Calculated properties

Ra2Rh3O8 (P-1, No. 2) was studied in r²SCAN, where its nearest-neighbour Rh–O distance equals 1.94 Å and its nearest-neighbour Ra–O distance equals 2.59 Å.
Within r²SCAN, BaPtZn (Pnma, No. 62) is found to have a nearest-neighbour Pt–Zn distance of 2.56 Å and a nearest-neighbour Ba–Pt distance of 3.22 Å.
Rb2AgPu3O12 (R-3m, No. 166) was studied in r²SCAN, where its nearest-neighbour Pu–O distance equals 1.81 Å, its nearest-neighbour Ag–O distance equals 2.42 Å and its nearest-neighbour Rb–O distance equals 3.07 Å.
CaIrF5 (C2/c, No. 15) was studied in r²SCAN, where its nearest-neighbour Ir–F distance equals 1.99 Å and its nearest-neighbour Ca–F distance equals 2.19 Å.
Within r²SCAN, Co4Ni15Pt (P4/mmm, No. 123) is found to have a nearest-neighbour Co–Ni distance of 2.44 Å, a d_NN(Ni–Ni) of 2.44 Å and a nearest-neighbour Ni–Pt distance of 2.52 Å.
Within r2SCAN+rVV10, Tl2AuSn3S8 (R3m, No. 160) is found to have a nearest-neighbour Au–S distance of 2.35 Å, a nearest-neighbour Sn–S distance of 2.52 Å and a nearest-neighbour Tl–S distance of 2.93 Å.
Within r²SCAN, SmNi9In2 (P4/mbm, No. 127) is found to have a d_NN(Ni–Ni) of 2.36 Å, a nearest-neighbour Ni–In distance of 2.61 Å and a nearest-neighbour Sm–Ni distance of 3.01 Å.
Within r²SCAN, Ta4Cr2C3As3 (C2/c, No. 15) is found to have a nearest-neighbour Ta–C distance of 2.17 Å, a nearest-neighbour Cr–C distance of 2.18 Å and a nearest-neighbour Cr–As distance of 2.51 Å.
Cs2PaSeI5 (I4mm, No. 107) was studied in r2SCAN+rVV10, where its nearest-neighbour Pa–Se distance equals 2.54 Å, its nearest-neighbour Pa–I distance equals 3.00 Å and its nearest-neighbour Cs–I distance equals 4.10 Å.
Within r2SCAN+rVV10, Mg2In4Bi3 (P-1, No. 2) is found to have a nearest-neighbour Mg–Bi distance of 3.01 Å, a d_NN(In–In) of 3.06 Å and a nearest-neighbour In–Bi distance of 3.11 Å.
PrVO3 (P21/c, No. 14) was studied in r2SCAN+U, where its nearest-neighbour V–O distance equals 1.98 Å and its nearest-neighbour Pr–O distance equals 2.38 Å.
Within r2SCAN+rVV10, RbTl2USe4 (P2/m, No. 10) is found to have a nearest-neighbour U–Se distance of 2.67 Å, a nearest-neighbour Tl–Se distance of 3.12 Å and a nearest-neighbour Rb–Se distance of 3.28 Å.
Ti6GaAl5 (P2/m) was studied in r²SCAN, where its d_NN(Al–Al) equals 2.79 Å, its d_NN(Ti–Ti) equals 2.79 Å and its nearest-neighbour Ga–Al distance equals 2.80 Å.
Bi4SnS7 (Cm, No. 8) was studied in r2SCAN+rVV10, where its nearest-neighbour Bi–S distance equals 2.69 Å and its nearest-neighbour Sn–S distance equals 2.71 Å.
Zr2TaNbGe2 (Immm, No. 71) was studied in r²SCAN, where its nearest-neighbour Ta–Nb distance equals 2.74 Å, its nearest-neighbour Ta–Ge distance equals 2.78 Å and its nearest-neighbour Zr–Ge distance equals 2.81 Å.
C11H16ClNO2 (P-1, No. 2) was studied in r2SCAN+rVV10, where its nearest-neighbour H–O distance equals 1.01 Å, its nearest-neighbour C–H distance equals 1.08 Å, its nearest-neighbour C–O distance equals 1.22 Å, its nearest-neighbour C–N distance equals 1.35 Å, its d_NN(C–C) equals 1.38 Å and its nearest-neighbour H–Cl distance equals 1.95 Å.
Sr5Br8Cl2 (P4/n, No. 85) was studied in r2SCAN+rVV10, where its nearest-neighbour Sr–Cl distance equals 2.97 Å and its nearest-neighbour Sr–Br distance equals 3.10 Å.
HfCoZn (P-62m, No. 189) was studied in r²SCAN, where its nearest-neighbour Co–Zn distance equals 2.44 Å and its nearest-neighbour Hf–Co distance equals 2.67 Å.
Within r2SCAN+rVV10, Sr8NiCu2 (C2/m) is found to have a d_NN(Cu–Cu) of 2.43 Å, a nearest-neighbour Sr–Ni distance of 2.88 Å and a nearest-neighbour Sr–Cu distance of 3.11 Å.
Eu2GeI6 (P-31m, No. 162) was studied in r2SCAN+rVV10, where its nearest-neighbour Ge–I distance equals 3.03 Å and its nearest-neighbour Eu–I distance equals 3.22 Å.
K4GeO4 (P21/c) was studied in r²SCAN, where its nearest-neighbour Ge–O distance equals 1.77 Å and its nearest-neighbour K–O distance equals 2.58 Å.
Ca2Hf3O8 (C2/m, No. 12) was studied in r²SCAN, where its nearest-neighbour Hf–O distance equals 2.03 Å and its nearest-neighbour Ca–O distance equals 2.34 Å.
C28H24Cd2N6O12 (P-1) was studied in r2SCAN+rVV10, where its nearest-neighbour Cd–O distance equals 2.26 Å.
Within r2SCAN+rVV10, C9H13NO3 (P-1, No. 2) is found to have a nearest-neighbour H–O distance of 1.01 Å, a nearest-neighbour C–H distance of 1.09 Å, a nearest-neighbour C–O distance of 1.22 Å and a nearest-neighbour C–N distance of 1.33 Å.
Rb2PtH2 (R-3m) was studied in r2SCAN+rVV10, where its nearest-neighbour Pt–H distance equals 1.66 Å and its nearest-neighbour Rb–H distance equals 2.81 Å.
YHfZn2 (P4/mmm, No. 123) was studied in r²SCAN, where its nearest-neighbour Hf–Zn distance equals 2.84 Å and its nearest-neighbour Y–Zn distance equals 3.08 Å.
Within r2SCAN+U+rVV10, NaCaMnCl5 (C2/c, No. 15) is found to have a nearest-neighbour Mn–Cl distance of 2.36 Å, a nearest-neighbour Ca–Cl distance of 2.67 Å and a nearest-neighbour Na–Cl distance of 2.80 Å.
Within r2SCAN+U, strontium cobalt tungstate (P-1, No. 2) is found to have a nearest-neighbour W–O distance of 1.92 Å, a nearest-neighbour Co–O distance of 2.08 Å and a nearest-neighbour Sr–O distance of 2.52 Å.
Within r²SCAN, Sc10Ge3Bi3 (P-62m, No. 189) is found to have a nearest-neighbour Sc–Ge distance of 2.79 Å, a d_NN(Sc–Sc) of 2.81 Å and a nearest-neighbour Sc–Bi distance of 2.86 Å.
Sr2Mg (P4/mmm, No. 123) was studied in r²SCAN, where its nearest-neighbour Sr–Mg distance equals 3.63 Å and its d_NN(Sr–Sr) equals 4.14 Å.
MgMnTi2O6 (R3, No. 146) was studied in r2SCAN+U, where its nearest-neighbour Ti–O distance equals 1.88 Å, its nearest-neighbour Mg–O distance equals 2.06 Å and its nearest-neighbour Mn–O distance equals 2.10 Å.
In4Br7 (C2/c, No. 15) was studied in r2SCAN+rVV10, where its nearest-neighbour In–Br distance equals 2.50 Å.